With r2SCAN, we obtain for B3 AlP a heat capacity Cv at 50 K of 5.0 J/(mol K), a heat capacity Cv at 100 K of 16.0 J/(mol K), a heat capacity Cv at 200 K of 33.2 J/(mol K), a heat capacity Cv at 298 K of 40.8 J/(mol K), a heat capacity Cv at 600 K of 47.4 J/(mol K) and a heat capacity Cv at 1000 K of 49.0 J/(mol K). As measured, it has a heat capacity of 42 J/(mol K) (zincblende, 298.15 K).

With PBEsol+DMFT, we obtain for CoAg₂CuIn₂ in P3m1 an electronic specific heat coefficient Cel/T of 60.36 mJ/(mol K²).

Calculations on MnPSe₄ in C2/m with r2SCAN+rVV10 yield an energy above the convex hull of 74 meV per atom, a cohesive energy Ec of 3.32 eV per atom, a DOS at the Fermi level of 0.24 per eV per atom, a bare electronic specific heat coefficient γ of 3.42 mJ/(mol K²) and a density of 5.23 g/cm3.

Calculations on Ti₂NiGa₂ in P4/mbm with r2SCAN yield an energy above the convex hull of 94 meV per atom, a cohesive energy Ec of 4.40 eV per atom, a DOS at the Fermi level of 0.48 per eV per atom, a bare electronic specific heat coefficient γ of 5.65 mJ/(mol K²) and a density of 6.56 g/cm3.

With r2SCAN, we obtain for NiPt₄ in I4/m an energy above the convex hull of 33 meV per atom, a cohesive energy Ec of 5.53 eV per atom, a DOS at the Fermi level of 1.19 per eV per atom, a bare electronic specific heat coefficient γ of 14.00 mJ/(mol K²), a density of 19.16 g/cm3 and a formation energy per atom including spin-orbit coupling of -0.045 eV per atom.

Calculations on TaRh5 in Cmmm with PBEsol+DMFT yield an electronic specific heat coefficient Cel/T of 12.372 mJ/(mol K²).

With r2SCAN, we obtain for amorphous Fe₅₆Co₂₄B₂₀ (at.%) (remark: a learned potential made the glass) a phonon entropy Sph (T = 300 K) of 3.02 k_B per atom and a zero-point energy of 48.3 meV per atom.

Calculations on LaMn₄As₁₂ in Im-3 with r2SCAN yield an energy above the convex hull of 85 meV per atom, a cohesive energy Ec of 3.36 eV per atom, a DOS at the Fermi level of 0.40 per eV per atom, a bare electronic specific heat coefficient γ of 16.1 mJ/(mol K²) and a density of 6.40 g/cm3.